We ran r²SCAN on La₈RuAg₂C (space group P1̄, triclinic) and found that its elastic constant (C44) is 14.6 GPa, its elastic constant (C55) is 14.7 GPa, its elastic constant (C66) is 13.9 GPa, its elastic constant (C14) is -0.6 GPa, its elastic constant (C15) is 0.8 GPa and its elastic constant (C16) is 2.5 GPa.
When Ba₃Si₂P₄ (space group C2/c, monoclinic) is calculated with r²SCAN+rVV10, the elastic constant (C46) is 0.4 GPa.
We ran r²SCAN+rVV10 on NiSbSe4 (space group P2/m) and found that its elastic constant (C44) is 12.2 GPa, its elastic constant (C55) is 10.6 GPa, its elastic constant (C66) is 37.5 GPa, its elastic constant (C15) is 2.6 GPa, its elastic constant (C25) is -3.3 GPa and its elastic constant (C35) is -0.3 GPa.
When C₃H₉N₉O₂ (space group P2₁, monoclinic) is calculated with r²SCAN+rVV10, the elastic constant (C11) is 22.4 GPa, the elastic constant (C12) is 13.1 GPa, the elastic constant (C13) is 11.8 GPa, the elastic constant (C22) is 38.1 GPa, the elastic constant (C23) is 27.6 GPa and the elastic constant (C33) is 51.7 GPa.
When TiCrAlC (space group P6₃mc, hexagonal) is calculated with r²SCAN, the elastic constant (C11) is 284 GPa, the elastic constant (C12) is 50.2 GPa, the elastic constant (C13) is 66.3 GPa, the elastic constant (C33) is 295 GPa and the elastic constant (C44) is 134 GPa.
When Mg₄MnTe₅ (space group I4̄, tetragonal) is calculated with r²SCAN+rVV10 and HSE06, the elastic constant (C11) is 53.5 GPa, the elastic constant (C12) is 30.7 GPa, the elastic constant (C13) is 34.5 GPa, the elastic constant (C33) is 49.8 GPa, the elastic constant (C44) is 18.1 GPa and the elastic constant (C66) is 14.4 GPa.
We ran r²SCAN on LaPd₂ (space group Cmcm, orthorhombic) and found that its elastic constant (C44) is 14.1 GPa, its elastic constant (C55) is 45.0 GPa and its elastic constant (C66) is 23.8 GPa.
When ZrMn₂SiC (space group Cmcm, orthorhombic) is calculated with r²SCAN, the elastic constant (C11) is 262 GPa, the elastic constant (C12) is 121 GPa, the elastic constant (C13) is 119 GPa, the elastic constant (C22) is 231 GPa, the elastic constant (C23) is 75.4 GPa and the elastic constant (C33) is 362 GPa.
We ran r²SCAN on YCuIn (space group P-62m) and found that its elastic constant (C11) is 144 GPa, its elastic constant (C12) is 41.6 GPa, its elastic constant (C13) is 67.3 GPa, its elastic constant (C33) is 109 GPa and its elastic constant (C44) is 67.8 GPa.
When HfTa₃N₆ (space group P2₁/m, monoclinic) is calculated with r²SCAN, the elastic constant (C44) is 159 GPa, the elastic constant (C55) is 148 GPa, the elastic constant (C66) is 108 GPa, the elastic constant (C15) is 24.0 GPa, the elastic constant (C25) is -9.2 GPa and the elastic constant (C35) is 7.7 GPa.
When NaLiB₄O₇ (space group Fdd2, orthorhombic) is calculated with r²SCAN, the elastic constant (C44) is 66.6 GPa, the elastic constant (C55) is 49.3 GPa and the elastic constant (C66) is 62.1 GPa.
We ran r²SCAN on KScF₄ (space group C2/m, monoclinic) and found that its elastic constant (C11) is 40.5 GPa, its elastic constant (C12) is 14.5 GPa, its elastic constant (C13) is 20.0 GPa, its elastic constant (C22) is 158 GPa, its elastic constant (C23) is 25.7 GPa and its elastic constant (C33) is 77.3 GPa.
As measured, CuCl (F-43m) has a C11 of 45.4 GPa (cubic, single crystal, 298 K), a C12 of 36.3 GPa (cubic, single crystal, 298 K) and a C44 of 13.6 GPa (nantokite). When zinc-blende CuCl is calculated with r²SCAN, the elastic constant (C11) is 64.0 GPa, the elastic constant (C12) is 53.3 GPa and the elastic constant (C44) is 13.4 GPa.
When BaLaF₆ (space group P1̄, triclinic) is calculated with r²SCAN, the elastic constant (C11) is 99.4 GPa, the elastic constant (C12) is 52.0 GPa, the elastic constant (C13) is 37.5 GPa, the elastic constant (C22) is 113 GPa, the elastic constant (C23) is 42.8 GPa and the elastic constant (C33) is 99.2 GPa.
We ran r²SCAN+U on CoInF₆ (space group P1̄, triclinic) and found that its elastic constant (C44) is 50.3 GPa, its elastic constant (C55) is 49.8 GPa, its elastic constant (C66) is 34.3 GPa, its elastic constant (C14) is -22.3 GPa, its elastic constant (C15) is -7.6 GPa and its elastic constant (C16) is 0.6 GPa.
When La₂RuZn₂ (space group C2/m, monoclinic) is calculated with r²SCAN, the elastic constant (C46) is -9.9 GPa.